Calculated properties

Fm-3m Ag(111) on Fm-3m BaTe(100); r²SCAN+rVV10 with HSE06 band edges (remark: this method failed a lab check: a barrier's change between two metals on one substrate); electron barrier 0.478 eV; hole barrier 1.57 eV
orthorhombic PtSi in Pnma; r²SCAN; shear modulus 76 GPa; Young's modulus 202 GPa
CrCoSi in Pnma, (100) surface, ending in Cr over Co, from the bulk band edges; r²SCAN; surface electron affinity 3.67 eV
monoclinic BaSrH2F6 in C2/c; r²SCAN; electrons per atom (filled shells, Ba 5p) 5.9; band centre from the valence band top (filled shells, Ba 5p) -8.56 eV; electrons per atom (filled shells, H 1s) 0.3; band centre from the valence band top (filled shells, H 1s) -5.80 eV; electrons per atom (filled shells, F 2p) 5.7; band centre from the valence band top (filled shells, F 2p) -1.40 eV
monoclinic LuTaSe4 in P2/c, ε_[010] = -2%, uniaxial; HSE06 (remark: without LO-TO splitting); highest zone-center phonon frequency 274 cm-1
tetragonal Co4NiPt3 in I4/mmm; r²SCAN; volume 12.8 Å³/atom
orthorhombic Y2Co2Al in Immm; PBEsol+DMFT at 600 K with a fixed double counting, paramagnetic; paramagnet's gap by DMFT 0.0 eV; mass enhancement by DMFT 1.47; electronic heat capacity coefficient γ by DMFT, per formula unit 19.2 mJ/(mol K²); largest instantaneous local moment along one axis by DMFT 1.47 μB; paramagnet's largest lasting local moment along one axis by DMFT 0.38 μB
orthorhombic Co(H2PO2)Cl·H2O in Pbca; r²SCAN+U+rVV10; mean Bader charge (Co) 1.42 e; mean Bader charge (H) 0.04 e; mean Bader charge (P) 3.41 e; mean Bader charge (O) -1.43 e; mean Bader charge (Cl) -0.71 e
CuAl2-type Ta2Ni in I4/mcm; r²SCAN; mean on site force constant (Ta) 177 N/m; mean on site force constant (Ni) 206 N/m
rhombohedral VW2Mo2 in R-3m; r²SCAN; field gradient Vzz (V) -0.35 ×10²¹ V/m²; field gradient's asymmetry (V) 0.00; quadrupole coupling size (V) 0.442 MHz; highest NQR line (V) 0.095 MHz; field gradient Vzz (W) 2.32 ×10²¹ V/m²; field gradient's asymmetry (W) 0.00
orthorhombic LuMgAlO4 in Pnma; HSE06; formation energy -3.12 eV/atom
rhombohedral Fe(SO4)2 in R3; r²SCAN+U; electron mass (along c) 5.8 m_e